Simulation summary

According to DFT-r2SCAN, a random alloy of Sc0.65In0.35NbO4 [P2/c] has a mixing energy per atom (ΔE_mix) of 2.3 meV/atom, an interaction parameter Ω of 0.060 eV per shared site, a volumetric mass density of 5.31 g/cm³ and a departure of the cell volume from Vegard's law (positive if larger) of 0.0 %.
At the r²SCAN+rVV10 level, C20H24Br2N8O6S2 [P-1] shows a C 2p orbital occupancy per atom of 2.7, a mean energy of the filled carbon 2p states measured from the valence band edge of -5.01 eV, a H 1s orbital occupancy per atom of 0.6, a mean energy of the filled hydrogen 1s states measured from the valence band edge of -6.95 eV, an O 2p orbital occupancy per atom of 4.9 and a mean energy of the filled oxygen 2p states measured from the valence band edge of -3.54 eV.